Calculated properties

PBEsol predicts that Li2PbGeSe4 (space group I-4, No. 82) has a volume of the unit cell (Z = 2) of 435.1 Å³.

HSE06 gives MgHg2Zn2Te5 (space group F222, No. 22) a volume of the unit cell of 1296 Å³ and a number of formula units Z of 4.

HSE06 gives NaCa3Ag2Sb3 (space group Amm2, No. 38) a cell volume (18 atoms) of 470.5 Å³.

PET-MAD-S 1.6+D3(BJ) (machine-learned potential) predicts that alpha-MgCl2 (space group R-3m) has a volume of the conventional unit cell (hexagonal axes, Z = 3) of 199.3 Å³.